First-principles data

Task: estimate the r²SCAN result for the Mössbauer signal from 121Sb nuclei in iron palladium antimonide (Fe2Pd9Sb) (P4/mmm).
Answer: Sb isomer shift δ (vs. InSb) 0.63 mm/s, Sb Mössbauer quadrupole coupling constant e²qQ -0.74 mm/s, principal component of the electric field gradient at the antimony site 1.69 ×10²¹ V/m² and EFG asymmetry parameter η at the Sb site 0.00

Task: estimate the r2SCAN with HSE06 band edges result for a vacant Sr site in SrTe3O8 (P42/m) (in the growth regime where the defect forms most readily) (remark: further charges may be stable).
Answer: formation energy at the VBM for charge state -2 3.76 eV

Q: What does HSE06 give for TeF6 (Pnma)?
A: The calculated smallest direct band-gap energy E_g,dir is 7.16 eV, the calculated energy gap including spin-orbit interaction is 7.16 eV and the calculated lowest direct energy gap with spin–orbit effects is 7.16 eV.

Q: What does r²SCAN give for Ca and Te on each other's sites in Ca3TeO6 (P21/c) (charge: 0)?
A: The ΔE for site exchange of a nearby atom pair is 5.51 eV.